Calculated properties

Y3NiZn3Ge2 in P-62m was studied in r2SCAN, where its elastic constant C11 equals 138 GPa, its elastic constant C12 equals 37.9 GPa, its elastic constant C13 equals 79.0 GPa, its elastic constant C33 equals 154 GPa and its elastic constant C44 equals 83.1 GPa.
Within r²SCAN+U, AgNi(O2)2 in P-1, no. 2 is found to have an elastic constant C44 of 33.8 GPa, an elastic constant C55 of 39.1 GPa, an elastic constant C66 of 50.9 GPa, an elastic constant C14 of 0.2 GPa, an elastic constant C15 of -17.0 GPa and an elastic constant C16 of 12.1 GPa.
Sr2Ga2Al in C2/m was studied in r2SCAN, where its elastic constant C46 equals 3.5 GPa.
Ru2AlP in Cmcm, no. 63 was studied in r2SCAN, where its elastic constant C11 equals 323 GPa, its elastic constant C12 equals 185 GPa, its elastic constant C13 equals 113 GPa, its elastic constant C22 equals 333 GPa, its elastic constant C23 equals 169 GPa and its elastic constant C33 equals 452 GPa.